DFT results

Compound	Symmetry	Functional	Fermi-level DOS projected onto Zn 3d orbitals (per eV per Zn atom)	Fermi-level DOS projected onto Al 3p orbitals (per eV per Al atom)
Mg2ZnAl3	R-3m	r²SCAN	0.018	0.39